DFT results

Compound & Symmetry & System & Theory & Remark & Result \\
\hline
CsNa$_2$BiBr$_6$ & No. 146 & - & HSE06+BSE & - & binding energy E$_{bind}$ of the lowest momentum-direct exciton 1.238 eV; E$_X$ (lowest bright state) 3.365 eV; n$_{BSE}$(589 nm) 2.142 \\
Li4AsN3 & Ibca & - & diffusion Monte Carlo on cohesion (with LDA's fixed nodes, against r2SCAN) & - & change in cohesive energy on going from DFT to diffusion QMC 0.09 eV atom⁻¹ \\
beta-SrCN2 & R-3m & at 300 K & r2SCAN meta-GGA & - & median speed of heat-carrying phonons 2.9 km s⁻¹ \\
AgSe & No. 14 & - & the learned potential PET-MAD, at its own relaxed structure and not DFT's & - & mean atomic volume of the MLFF-optimized structure 23.72 Å^3/atom; MLIP formation energy (MLIP-relaxed structures) -0.080 eV atom⁻¹; MLIP energy above competing phases (MLIP-relaxed structures) 44 meV atom⁻¹ \\
SnSe & No. 11 & two-dimensional crystal, 4 layers & r2SCAN+rVV10 & doubtful: the cells may differ in a second way, such as a distortion that only some of them made, so their differences needn't come from the stated change & energy of cleavage 0.44 J/m2 \\
CuMnO3F & Imma & - & r2SCAN+U & - & first-neighbor distance r(Cu–O) 1.84 Å; first-neighbor distance r(Mn–F) 1.84 Å \\
Y2Cr3O12 & Fddd & - & r2SCAN meta-GGA & - & electric field gradient V$_{zz}$ at Y 5.18 ×10²¹ V/m²; asymmetry parameter of the electric field gradient at Y 0.30 \\
Rh$_5$Cu & No. 123 & (101) face, 10.4 Å film & r2SCAN meta-GGA & - & surface energy γ 2.42 J/m2 \\
platinum (110) on top of boron subarsenide (01$\bar{1}$2) & - & - & r2SCAN+rVV10 & this method failed a lab check: work of separation & W$_{sep}$ 3.46 J/m2 \\
AcCuAs$_2$ & No. 139 & - & r2SCAN+rVV10 & - & volume 22.1 Å^3/atom \\
ordered MnP$_{0.25}$As$_{0.75}$ & No. 6 & - & HSE06 hybrid DFT & - & net spin moment 1.41 μB per atom \\
MgCd3S2Se2 & R3m & - & PET-OMat-S (machine-learned potential) & - & lowest ω$_{opt}$(Γ) (< 0 if imaginary) 41.34 1/cm \\
cadmium telluride (110)/CuNbO$_3$ (110), lattice match 2 & - & - & r2SCAN+rVV10 with HSE06 band edges & - & band offset VBM(CdTe) − VBM(CuNbO$_3$) 0.998 eV; band offset CBM(CdTe) − CBM(CuNbO$_3$) 0.0480 eV \\
IrAg7 & Fm-3m & at 12 GPa & HSE06 hybrid DFT & - & calculated band gap 0.00 eV \\
In$_3$Zr$_3$TiS$_8$ & No. 166 & - & HSE06 hybrid DFT & - & largest sphere-integrated Ti moment magnitude 0.78 Bohr magnetons \\
Al$_2$SnS$_4$ & No. 85 & - & r2SCAN+rVV10 & - & E$_{form}$ -1.01 eV atom⁻¹ \\